Task: estimate the r²SCAN result for YRu₆As₄ (space group P6̄m2).
Answer: unscreened Drude ħω_p 2.89 eV, minimum Drude plasma frequency over polarization directions 2.25 eV, lowest plasmon frequency 21.99 eV, opaque-surface solar absorptance α_sol 45 %, fraction of daylight transmitted by a 10-nm-thick film 20 % and bandwidth of hyperbolic dispersion 0.00 eV

Q: What does r²SCAN and PBEsol+U give for Ag₂FeSnS₄ (space group I4̄2m)?
A: The wavenumber of the highest-lying longitudinal polar phonon is 334 cm^-1.

Q: What does r²SCAN give for La₂CdGeO₆ (space group R3̄)?
A: The E above hull is 52 meV per atom, the cohesion energy is 5.68 eV per atom and the density ρ is 7.12 g/cm^3.

Q: What does r²SCAN give for Sc₂MgTiO (space group P4/mmm)?
A: The C11 is 175 GPa, the C12 is 56.1 GPa, the C13 is 66.9 GPa, the C33 is 135 GPa, the C44 is 72.6 GPa and the C66 is 78.8 GPa.

Task: estimate the HSE06 + spin-orbit coupling result for mobile electrons in Sr₃Mg₂Cu₂Sb₄ (space group P3̄m1).
Answer: maximum S²σ/τ at 300 K for abs(S) ≥ 100 μV/K 12 ×10¹⁰ W/(m K² s)

Task: estimate the r²SCAN result for SrGa2 (space group P6/mmm).
Answer: electron–phonon coupling constant λ 0.35, percentage of the electron-phonon coupling constant λ from the three lowest branches 45 %, critical temperature for superconductivity 0.00 K, superconducting Tc from anisotropic theory 0.16 K, electronic specific heat coefficient γ including electron-phonon enhancement 3.7 mJ/(K² mol of formula units) and density of states at the Fermi level for both spins 0.39 per eV per atom

Task: estimate the r²SCAN result for La₂Ni₃AgGe₄ (space group P4̄m2).
Answer: zz component of the La electric-field-gradient tensor in its principal axis system 3.79 ×10²¹ V/m², lanthanum electric field gradient (EFG) asymmetry parameter 0.35, La quadrupolar coupling constant CQ (absolute value) 18.9 MHz, highest NQR transition frequency for La 4.00 MHz, zz component of the Ag electric-field-gradient tensor in its principal axis system -0.22 ×10²¹ V/m² and silver electric field gradient (EFG) asymmetry parameter 0.00

Task: estimate the r²SCAN with HSE06 band edges result for antimony-site tungsten in ScTiSbO₆ (space group P3̄1c).
Answer: unpaired-spin count for q = +1 0.00, unpaired-spin count for q = 0 1 and unpaired-spin count for q = -1 0.00

Q: What does r²SCAN give for CrRh (space group Cmmm)?
A: The reflectance at a wavelength of 450 nm is 58 %, the reflectance at a wavelength of 550 nm is 60 %, the reflectance at a wavelength of 633 nm is 59 % and the reflectance at a wavelength of 650 nm is 59 %.

Q: What does r²SCAN+rVV10 give for Fm-3m YH2(111) on C2/c Ta2O5(100)?
A: The shortest interatomic distance across the interface is 2.00 Å and the potential step due to the interface dipole is -1.65 eV.

Q: What does r²SCAN give for Sc6CN2 (space group C2/m)?
A: The modulus of elasticity in shear is 60.9 GPa, the elastic modulus is 152 GPa, the negative ratio of transverse to axial strain is 0.25, the density ρ is 3.47 g/cm^3, the hydrostatic bulk modulus is 99.0 GPa and the AU is 1.6.

Q: What does r²SCAN give for Hf4GaC2Te (space group P-6m2)?
A: The unscreened Drude ħω_p is 3.41 eV, the minimum Drude plasma frequency over polarization directions is 1.87 eV, the lowest plasmon frequency is 19.34 eV, the localized surface plasmon resonance quality factor −ε1/ε2 at 633 nm is 0.06, the opaque-surface solar absorptance α_sol is 47 % and the fraction of daylight transmitted by a 10-nm-thick film is 33 %.

Q: What does r²SCAN+U give for InVO₃ (space group P2/c)?
A: The computed Eg is 1.2 eV.

Q: What does r²SCAN give for HfTi₄Zn₅ (space group P4/mmm)?
A: The hydrostatic bulk modulus is 117 GPa.

Task: estimate the r²SCAN+rVV10 result for Rb₂Te₂ (space group Pbam).
Answer: computed smallest direct gap including spin–orbit coupling (SOC) 1.19 eV

Q: What does r²SCAN+rVV10 give for cubic HoHg(110) on an orthorhombic Sr₂GeSe₄(100) substrate, lattice match 2 (remark: this method failed a lab check: work of separation)?
A: The work per unit area to separate the interface into two free surfaces is 1.68 J m⁻².